[r2SCAN meta-GGA] AlLi5Si2O8 in P2_1: conventional cell volume (32 atoms) = 318.4 Å³
[r2SCAN meta-GGA] Ti4Ta2Sn3C3 (titanium tantalum tin carbide) in C2/c: unit cell volume (Z = 4) = 722.9 Å³
[HISS] anti-rutile Ti2N: unit cell volume (Z = 2) = 71.68 Å³
[r2SCAN meta-GGA] CrMn2I4Br2 in C2/m: cell volume (18 atoms) = 592.6 Å³
[GGA-PBEsol] Ac4N2Se3 in C2/m: unit-cell volume = 492.7 Å³, number of atoms in the cell = 18, volume per atom = 27.37 Å³
[DFT-LDA] YAu4Ag2 intermetallic in I4/mmm: volume of the unit cell (14 atoms) = 255.5 Å³
[MACE-MPA-0 (machine-learned potential)] Hg2CuBSe4 in C2: unit cell volume (Z = 2) = 374.9 Å³
[PBE+U] BaSnZr2O6 (barium tin zirconium oxide) in P4/mmm: unit-cell volume = 148.6 Å³, number of formula units Z = 1, volume per atom = 14.86 Å³
[r2SCAN meta-GGA] scheelite-type VDyO4: conventional cell volume (24 atoms) = 281.8 Å³
[r2SCAN meta-GGA] Ca2MnPt4Ga3 intermetallic in P-4m2: conventional cell volume (Z = 1) = 186.3 Å³
[PBEsol+D3] Ga3SbAs2 in I-4m2: volume of the unit cell = 295.9 Å³, number of atoms in the cell = 12
[MACE-MPA-0 (machine-learned potential)] ZrSiO4 in P-4m2: conventional cell volume = 63.75 Å³, number of formula units Z = 1
[TM] tausonite (TiSrO3): cell volume V (5 atoms) = 60.37 Å³
[GGA-PBEsol] Cu4Hg2Si2Te5S3 in P1: unit-cell volume = 385.7 Å³, number of formula units Z = 1, volume per atom = 24.10 Å³
[GGA-PBE] cubic ZrMnF6: cell volume V (Z = 4) = 573.6 Å³
[SevenNet-l3i5 (machine-learned potential)] TlBiS2 (thallium bismuth sulfide) in R-3m: conventional cell volume (hexagonal axes, Z = 3) = 334.1 Å³
[HSE06 hybrid DFT] In3GaO6 (indium gallium oxide) in R3: conventional cell volume (hexagonal axes) = 355.2 Å³, number of formula units Z = 3
[GGA-PBEsol] Au4Ag4Se3S in Cm: unit cell volume = 555.6 Å³, number of formula units Z = 2, volume per atom = 23.15 Å³
[LAK] chalcopyrite InCuTe2: cell volume (16 atoms) = 516.3 Å³, volume per atom = 32.27 Å³
[GGA-PBEsol] CdPbSSe in P3m1: cell volume = 98.16 Å³, number of atoms in the cell = 4
[HSE06 hybrid DFT] ScNi4Zn intermetallic in F-43m: unit cell volume (Z = 4) = 301.5 Å³
[revTPSS] ordered Si0.5Ge0.375Sn0.125 in Pmm2: cell volume V (8 atoms) = 183.2 Å³
[PET-OMat-S (machine-learned potential)] LaPt3Al2 intermetallic in P6/mmm: cell volume = 110.8 Å³, number of formula units Z = 1
[HSE12s+SOC] Al5As3Se3 in Pmm2: conventional cell volume = 264.8 Å³, number of atoms in the cell = 11
[SevenNet-l3i5 (machine-learned potential)] MgRuRhSi in F-43m: unit cell volume (Z = 4) = 216.5 Å³
[PBEsol+D3(BJ)-ATM] TiReS4 (titanium rhenium sulfide) in P-6m2: cell volume = 100.2 Å³, number of atoms in the cell = 6
[SCAN+rVV10] PtF4 (platinum fluoride) in I4_1md: unit cell volume (Z = 4) = 248.6 Å³
[GGA-PBEsol] BaSr5O6 (barium strontium oxide) in C2/m: conventional cell volume (24 atoms) = 419.9 Å³
[r2SCAN meta-GGA] Cu2Al3 intermetallic in P-3m1: unit cell volume = 72.70 Å³, number of atoms in the cell = 5
[SevenNet-0 (machine-learned potential)] La2FeAlO6 (lanthanum iron aluminum oxide) in P4/mmm: volume of the conventional unit cell (10 atoms) = 116.9 Å³
[r2SCAN-L] CaMg5As4 (calcium magnesium arsenide) in P-3m1: cell volume = 219.2 Å³, number of atoms in the cell = 10
[GGA-PBEsol] FeCoPt intermetallic in Imm2: volume of the unit cell (Z = 2) = 74.65 Å³